Computed values

1. double perovskite LiLa<sub>2</sub>OsO<sub>6</sub>: r²SCAN and HSE06 static ε<sub>r</sub> 23
2. Y<sub>4</sub>N<sub>2</sub>Te<sub>3</sub> (space group P2<sub>1</sub>/c, no. 14): r²SCAN+rVV10 ΔE<sub>hull</sub> 1 meV atom⁻¹, energy of cohesion 5.67 eV/atom, D<sub>calc</sub> 5.48 g/cm^3, E<sub>form</sub> (SOC) -1.838 eV/atom
3. WSeS (space group P-6m2), F on S's site, in the growth that favours it most: r²SCAN+rVV10 with HSE06 band edges defect formation energy of the +1 charge state for E<sub>F</sub> at the valence band edge 1.52 eV, defect formation energy of the 0 charge state for E<sub>F</sub> at the valence band edge 1.90 eV, defect formation energy of the -1 charge state for E<sub>F</sub> at the valence band edge 3.15 eV
4. Li<sub>7</sub>AlNb<sub>2</sub>O<sub>10</sub> (space group P1, no. 1): DFT-HSE06 calculated bandgap energy 5.0 eV